First-principles data

We ran r2SCAN on Hf$_{2}$Ni$_{5}$Ir (Pbam, orthorhombic) and found that its energy above hull is 9 meV/atom, its cohesive energy is 5.94 eV/atom, its states at Fermi level is 0.53 per eV per atom, its unenhanced Sommerfeld coefficient is 10.00 mJ/(mol K²), its density is 13.33 g/cm³ and its formation energy with spin-orbit coupling is -0.554 eV/atom.